First-principles data

Sr2Ge3O8 [#12] | r2SCAN, harmonic, at constant volume | harmonic heat capacity at 298 K by r2SCAN: 242 J/(mol K)
LiAg2CuCl6 [#1] | r²SCAN | energy above hull: 42 meV/atom | cohesive energy: 2.80 eV/atom | states at Fermi level: 0.08 per eV per atom | unenhanced Sommerfeld coefficient: 2.0 mJ/(mol K²) | density: 3.78 g/cm³
CaNiPt2 [#166] | r²SCAN | energy above hull: 68 meV/atom | cohesive energy: 5.23 eV/atom | states at Fermi level: 0.59 per eV per atom | unenhanced Sommerfeld coefficient: 5.56 mJ/(mol K²) | density: 11.92 g/cm³ | formation energy with spin-orbit coupling: -0.688 eV/atom
Np3HfZr2N6 [#12] | r²SCAN | energy above hull: 0.0 meV/atom | cohesive energy: 6.76 eV/atom | states at Fermi level: 0.43 per eV per atom | unenhanced Sommerfeld coefficient: 12.1 mJ/(mol K²) | density: 11.97 g/cm³ | formation energy with spin-orbit coupling: -1.791 eV/atom
Ti6In2CN [Fm-3m] | GGA-PBEsol | mean linear thermal expansion coefficient at 300 K: 7.398 10⁻⁶/K | mean Grüneisen parameter at 300 K: 1.474 | heat capacity at constant pressure at 300 K: 218.0 J/(mol K) | entropy at 298.15 K: 249.9 J/(mol K)
Zr2Ti4Au3N3 [#15] | r²SCAN | energy above hull: 72 meV/atom | cohesive energy: 5.80 eV/atom | states at Fermi level: 0.52 per eV per atom | unenhanced Sommerfeld coefficient: 14.6 mJ/(mol K²) | density: 9.77 g/cm³ | formation energy with spin-orbit coupling: -1.256 eV/atom
ScCoRu [#74] | r²SCAN | energy above hull: 31 meV/atom | cohesive energy: 5.36 eV/atom | states at Fermi level: 0.49 per eV per atom | unenhanced Sommerfeld coefficient: 3.42 mJ/(mol K²) | density: 7.54 g/cm³
La6ON5 [#12] | r²SCAN | energy above hull: 0.0 meV/atom | cohesive energy: 6.03 eV/atom | states at Fermi level: 0.17 per eV per atom | unenhanced Sommerfeld coefficient: 4.8 mJ/(mol K²) | density: 6.93 g/cm³
InSb4Te7 [P-3m1] | r2SCAN+rVV10 | energy above hull: 19 meV/atom | cohesive energy: 2.78 eV/atom | states at Fermi level: 0.26 per eV per atom | unenhanced Sommerfeld coefficient: 7.3 mJ/(mol K²) | density: 6.43 g/cm³ | formation energy with spin-orbit coupling: -0.159 eV/atom
Pt2Pd2In [#71] | PBEsol+DMFT | electronic heat capacity coefficient γ: 6.930 mJ/(mol K²)
Cs4BiSbCl12 [#141] | r2SCAN+rVV10 | isochoric heat capacity (50 K): 214 J/(mol K) | isochoric heat capacity (100 K): 333 J/(mol K) | isochoric heat capacity (200 K): 409 J/(mol K) | isochoric heat capacity (298 K): 430 J/(mol K) | isochoric heat capacity (600 K): 445 J/(mol K) | isochoric heat capacity (1000 K): 446 J/(mol K)
Y3Nb2Al9 [#71] | r²SCAN | energy above hull: 111 meV/atom | cohesive energy: 4.53 eV/atom | states at Fermi level: 0.46 per eV per atom | unenhanced Sommerfeld coefficient: 15.3 mJ/(mol K²) | density: 4.18 g/cm³
Y2Zn2Se5 [#115] | PET-MAD, harmonic, at constant volume, on a structure that the potential relaxed and DFT didn't | harmonic heat capacity at 298 K by a learned potential: 214.2 J/(mol K)
Fe2Al3Si3 [#14] | r²SCAN | isochoric heat capacity (50 K): 17.6 J/(mol K) | isochoric heat capacity (100 K): 68.8 J/(mol K) | isochoric heat capacity (200 K): 140.0 J/(mol K) | isochoric heat capacity (298 K): 168.0 J/(mol K) | isochoric heat capacity (600 K): 191.2 J/(mol K) | isochoric heat capacity (1000 K): 196.0 J/(mol K)
CuInGeSe4 [I-4] | r2SCAN+rVV10 | isochoric heat capacity (50 K): 65.1 J/(mol K) | isochoric heat capacity (100 K): 119.0 J/(mol K) | isochoric heat capacity (200 K): 156.1 J/(mol K) | isochoric heat capacity (298 K): 165.9 J/(mol K) | isochoric heat capacity (600 K): 172.2 J/(mol K) | isochoric heat capacity (1000 K): 173.6 J/(mol K)
W2O5 [#65] | r2SCAN, harmonic | ratio of the lowest phonon gap's upper edge to its lower (1 if there is no gap) by r2SCAN: 1 | zero-point energy by r2SCAN: 72.7 meV per atom | vibrational entropy at 298 K by r2SCAN: 123.2 J/(mol K)
Ba3Hf2VO9 [#12] | r2SCAN+U | vibrational entropy (50 K): 26 J/(mol K) | vibrational entropy (100 K): 98 J/(mol K) | vibrational entropy (200 K): 242 J/(mol K) | vibrational entropy (298 K): 356 J/(mol K) | vibrational entropy (600 K): 590 J/(mol K) | vibrational entropy (1000 K): 774 J/(mol K)
tetragonal BaO2 | r2SCAN, harmonic | ratio of the lowest phonon gap's upper edge to its lower (1 if there is no gap) by r2SCAN: 2.56 | zero-point energy by r2SCAN: 46.6 meV per atom | vibrational entropy at 298 K by r2SCAN: 89.4 J/(mol K) [experiment: standard entropy 22.25 cal/(mol K) (298 K)]
Ti4O5 [#87], +3% uniaxial strain along [001] | PBEsol+DMFT | electronic heat capacity coefficient γ: 13.392 mJ/(mol K²)
CuNb2O6 [I222] | harmonic phonons (r2SCAN, with PBEsol+U's Born charges) | ratio of the lowest phonon gap's upper edge to its lower (1 if there is no gap) by r2SCAN: 1.02 | zero-point energy by r2SCAN: 68.1 meV per atom | vibrational entropy at 298 K by r2SCAN: 167.4 J/(mol K) | harmonic heat capacity at 298 K by r2SCAN: 171.0 J/(mol K)
Tl8Bi [#139] | r²SCAN | energy above hull: 10 meV/atom | cohesive energy: 2.11 eV/atom | states at Fermi level: 0.44 per eV per atom | unenhanced Sommerfeld coefficient: 9.36 mJ/(mol K²) | density: 11.13 g/cm³ | formation energy with spin-orbit coupling: -0.017 eV/atom
Co2AuSn [#123], +2% biaxial strain in the (100) plane, other dimensions held | PBEsol+DMFT | electronic heat capacity coefficient γ: 45.56 mJ/(mol K²)
Na6AgF12 [#2] | r2SCAN, harmonic, at constant volume | harmonic heat capacity at 298 K by r2SCAN: 424 J/(mol K)
Ca2Pd5Au4 [#69] | r²SCAN | energy above hull: 96 meV/atom | cohesive energy: 3.91 eV/atom | states at Fermi level: 0.41 per eV per atom | unenhanced Sommerfeld coefficient: 10.6 mJ/(mol K²) | density: 10.55 g/cm³ | formation energy with spin-orbit coupling: -0.425 eV/atom
LaNi2In [R-3m] | PBEsol+DMFT | electronic heat capacity coefficient γ: 9.084 mJ/(mol K²)
NbNiGe [#62] | r²SCAN | vibrational entropy (50 K): 6.0 J/(mol K) | vibrational entropy (100 K): 25.2 J/(mol K) | vibrational entropy (200 K): 62.1 J/(mol K) | vibrational entropy (298 K): 88.5 J/(mol K) | vibrational entropy (600 K): 138.6 J/(mol K) | vibrational entropy (1000 K): 176.4 J/(mol K)
La2Au3Al6 [P-62m] | r²SCAN | energy above hull: 66 meV/atom | cohesive energy: 4.28 eV/atom | states at Fermi level: 0.57 per eV per atom | unenhanced Sommerfeld coefficient: 14.9 mJ/(mol K²) | density: 7.38 g/cm³ | formation energy with spin-orbit coupling: -0.705 eV/atom
Sc8FeSn2 [#71] | r²SCAN | energy above hull: 65 meV/atom | cohesive energy: 4.27 eV/atom | states at Fermi level: 0.75 per eV per atom | unenhanced Sommerfeld coefficient: 19.5 mJ/(mol K²) | density: 4.49 g/cm³ | formation energy with spin-orbit coupling: -0.328 eV/atom
Zr6MnAg [I4/mmm] | r²SCAN | energy above hull: 106 meV/atom | cohesive energy: 4.99 eV/atom | states at Fermi level: 0.93 per eV per atom | unenhanced Sommerfeld coefficient: 17.60 mJ/(mol K²) | density: 6.94 g/cm³
ScMgTl2 [P4/mmm] | r²SCAN | energy above hull: 0.0 meV/atom | cohesive energy: 2.71 eV/atom | states at Fermi level: 0.35 per eV per atom | unenhanced Sommerfeld coefficient: 3.28 mJ/(mol K²) | density: 8.70 g/cm³ | formation energy with spin-orbit coupling: -0.280 eV/atom
Co2Rh2NiAg [Amm2], on the lattice of Co2Cu2NiAg | PBEsol+DMFT | electronic heat capacity coefficient γ: 103.02 mJ/(mol K²)
WNi4Al3 [I4/mmm], -1% uniaxial strain along [001] | PBEsol+DMFT | electronic heat capacity coefficient γ: 11.352 mJ/(mol K²)